Simulation summary

r2SCAN+rVV10 gives demicheleite-(Cl) (bismuth sulfochloride) (Pnma) a unit cell volume (12 atoms) of 301.0 Å³.
PET-OMAD-S (machine-learned potential) predicts that rock-salt YSe (Fm-3m) has a unit cell volume (8 atoms) of 184.2 Å³ and a volume per atom of 23.02 Å³.
rVV10 gives AsSeCl (P6_3mc) a unit cell volume of 148.3 Å³ and a number of formula units Z of 2.
HISS gives Ga2Fe2RhCo3 (Fmmm) a unit cell volume of 406.1 Å³, a number of formula units Z of 4 and a volume per atom of 12.69 Å³.
r2SCAN meta-GGA gives Hf5TlN4 (R-3m) a unit cell volume (hexagonal axes, 30 atoms) of 410.7 Å³.
SOGGA gives Zn3Ga2RuSc3 (P-62m) a unit cell volume (Z = 1) of 151.3 Å³ and a volume per atom of 16.81 Å³.
r2SCAN meta-GGA predicts that Ga2Pt (Pnma) has a unit cell volume of 191.5 Å³ and a number of formula units Z of 4.
r2SCAN+D4 predicts that carbon ditelluride (P4_2/mnm) has a unit cell volume (6 atoms) of 221.3 Å³ and a volume per atom of 36.89 Å³.
r2SCAN meta-GGA predicts that Al8Pd2Ir (C2/m) has a unit cell volume (Z = 2) of 347.6 Å³.
DFT (PBEsol) predicts that titanium silicon carbide (P6_3/mmc) has a unit cell volume (12 atoms) of 140.9 Å³.
r2SCAN meta-GGA gives Pt5Fe2 (C2/c) a unit cell volume of 410.5 Å³ and a number of formula units Z of 4.
r2SCAN meta-GGA gives SnLaF5 (C2/c) a unit cell volume (28 atoms) of 596.1 Å³.
DFT (PBEsol) predicts that rubidium oxide (R-3m) has a unit cell volume (hexagonal axes) of 568.7 Å³, a number of formula units Z of 6 and a volume per atom of 31.59 Å³.
DFT (PBEsol) predicts that pyrite-type magnesium peroxide has a unit cell volume of 113.8 Å³, a number of atoms in the cell of 12 and a volume per atom of 9.483 Å³.
r2SCAN meta-GGA predicts that PbSnK4Se2Te2 (Pm) has a unit cell volume of 404.6 Å³ and a number of formula units Z of 1.
r2SCAN meta-GGA gives ZnAuHfMg (F-43m) a unit cell volume of 284.0 Å³ and a number of formula units Z of 4.
r2SCAN meta-GGA gives CdZnPBr (Pna21) a unit cell volume (Z = 4) of 420.5 Å³.
r2SCANh gives CdAsP (I212121) a unit cell volume (Z = 4) of 284.9 Å³.
HSE06 hybrid DFT predicts that Sn5Ge6C (Pm) has a unit cell volume (12 atoms) of 303.8 Å³.
r2SCAN meta-GGA predicts that NbHfC2 (P4/mmm) has a unit cell volume (4 atoms) of 47.17 Å³ and a volume per atom of 11.79 Å³.
CHGNet 0.3.0 (machine-learned potential) gives rubidium hexafluoroarsenate (R-3) (remark: doubtful) a unit cell volume (hexagonal axes) of 401.5 Å³ and a number of formula units Z of 3.
HSE06 hybrid DFT gives YLa2Ge (P4/mmm) a unit cell volume of 112.9 Å³ and a number of atoms in the cell of 4.
PET-OMat-S+D3(BJ) (machine-learned potential) predicts that Zn2Mg2SSe3 (P3m1) has a unit cell volume (8 atoms) of 186.9 Å³.
r2SCAN meta-GGA gives TaIr2O6 (P4_2/mnm) a unit cell volume (18 atoms) of 200.2 Å³.